{"compound": "Cr3AlB4", "space_group": "#47", "method": "r2SCAN+DMFT at 600 K with a fixed double counting", "relative DMFT spectral weight of the magnetic ions at the poorer gap edge (taken as 0 for no gap or a gap set by a wide band) [%]": 0.00, "DMFT lasting moment m averaged over the Cr sites [μ_B]": 0.23}
{"compound": "Rb2Se2S", "space_group": "#36", "method": "r2SCAN+rVV10", "energy offset between the first and second valence bands [eV]": 0.06}
{"compound": "LiSCN", "space_group": "#62", "method": "r²SCAN", "principal EFG component V_zz at the Li site [×10²¹ V/m²]": 0.054, "electric field gradient asymmetry η at the lithium nucleus": 0.99, "magnitude of the Li quadrupole coupling constant [MHz]": 0.052, "frequency of the uppermost Li NQR line [MHz]": 0.030, "principal EFG component V_zz at the C site [×10²¹ V/m²]": -3.84, "electric field gradient asymmetry η at the carbon nucleus": 0.08}
{"compound": "K3OBr", "space_group": "#127", "method": "r2SCAN+rVV10", "energy above the convex hull [meV atom⁻¹]": 3, "cohesive energy of the solid [eV/atom]": 2.94, "ρ [g/cc]": 2.59}
{"compound": "Ca3Rh7B2", "space_group": "#166", "method": "r²SCAN", "resistivity–mean free path product along the worst axis [×10⁻¹⁶ Ω m²]": 20.7}
{"compound": "YMnTeO6", "space_group": "#15", "method": "r2SCAN+U", "energy separation to the next valence band of the same spin [eV]": 0.00}
{"compound": "EuC2O2N2", "space_group": "#161", "method": "r²SCAN", "calculated band gap of the nonpolar reference structure [eV]": 0.62}
{"compound": "(001) NbNi3 surface", "space_group": "#59", "system": "slab thickness = 9.0 Å", "method": "GGA-PBEsol", "calculated band gap [eV]": 0.00}
{"compound": "Sr2Bi2O2Te3", "space_group": "#12", "system": "neutral oxygen-site vacancy, 27-atom supercell, referenced to the pure elements", "method": "HSE", "remark": "doubtful: it includes the strain energy of another functional's geometry", "formation enthalpy [eV]": 3.45}
{"compound": "LiN3", "space_group": "C2/m", "system": "electrons", "method": "HSE06+SOC", "largest ratio of power factor to scattering time at 300 K with a thermopower of at least 100 μV/K in magnitude [×10¹⁰ W/(m K² s)]": 12}
{"compound": "Hf2Ru5OsAl4", "space_group": "#164", "method": "r²SCAN", "remark": "the magnetic order is undecided", "largest atomic magnetic moment [μ_B]": 0.32, "spontaneous magnetization [T]": 0.00, "magnitude of the spin polarisation P at the Fermi energy [%]": 0.00, "energy by which FM order is favored over the best competing order [meV per magnetic atom]": -2}
{"compound": "Rh2TaSi", "space_group": "#139", "method": "r²SCAN", "CIE L*": 77, "CIELAB a*": -1, "colour coordinate b*": 1, "metric chroma C*_ab": 1}
{"compound": "SrHg3Ga", "space_group": "#107", "method": "HSE", "atomic volume [Å³ per atom]": 25.7}
{"compound": "UTe2Br", "space_group": "C2/m", "method": "r2SCAN+rVV10", "principal EFG component V_zz at the Br site [×10²¹ V/m²]": -10.8, "electric field gradient asymmetry η at the bromine nucleus": 0.06, "magnitude of the Br quadrupole coupling constant [MHz]": 81.0, "frequency of the uppermost Br NQR line [MHz]": 40.5}
{"compound": "LaMn3Ge2", "space_group": "#194", "method": "r²SCAN", "partial DOS of La 5d states at E_F per eV and La atom": 0.62, "partial DOS of La 4f states at E_F per eV and La atom": 0.11, "partial DOS of Mn 3d states at E_F per eV and Mn atom": 0.74, "partial DOS of Ge 4s states at E_F per eV and Ge atom": 0.009, "partial DOS of Ge 4p states at E_F per eV and Ge atom": 0.21}
{"compound": "InO", "space_group": "#139", "system": "oxygen-site vacancy", "method": "HSE", "remark": "further charges may be stable", "(2+/0) transition level above the valence band [eV]": 1.42, "(2+/0) transition level below the conduction band [eV]": 0.22}
{"compound": "GaAs/In0.5625Al0.4375P on GaAs(110)", "method": "HSE06+SOC", "hole barrier from the first layer into the second layer [eV]": 0.669, "calculated band gap of the first layer [eV]": 1.304, "calculated band gap of the second layer [eV]": 2.103}
{"compound": "PtNi4", "space_group": "#139", "system": "non-spin-polarized", "method": "LDA", "mean density of states in a window of roughly ±0.4 eV centred on E_F [states/eV per atom]": 2.066, "total energy minus that of the run with ferromagnetic starting moments [meV per Ni atom]": 20.68}
{"compound": "C8H8N8O7", "space_group": "P-1", "method": "r2SCAN+rVV10 shifted to the HSE06 gap", "n(589 nm) at 30° from the b axis": 1.56, "index of refraction at 57° to the a-axis for a wavelength of 589 nm": 2.16, "n(589 nm) at 32° from c": 2.26}
{"compound": "NaCdPS4", "space_group": "#82", "method": "r2SCAN+rVV10", "energy above the convex hull [meV atom⁻¹]": 44, "cohesive energy of the solid [eV/atom]": 3.31, "ρ [g/cc]": 2.69}
{"compound": "ZnAl2S4", "space_group": "#164", "method": "rev-vdW-DF2", "effective mass of electrons [m_e]": 0.59}
{"compound": "schafarzikite (FeSb2O4)", "method": "RPBE", "formation energy [eV/atom]": -1.06}
{"compound": "amorphous 20.4Ga2O3-20.4In2O3-40.8SnO2-18.3ZnO (mol%)", "method": "r2SCAN+rVV10", "remark": "a learned potential made the glass", "phonon heat capacity C_v(500 K) in the harmonic approximation [kJ/(kg K)]": 0.475, "phonon heat capacity C_v(600 K) in the harmonic approximation [kJ/(kg K)]": 0.490}
{"compound": "trirutile Cr2WO6", "method": "r2SCAN+U", "ρ [g/cc]": 6.81, "energy above the convex hull of competing phases [meV atom⁻¹]": -19, "lab value": "density = 6680 kg/m³"}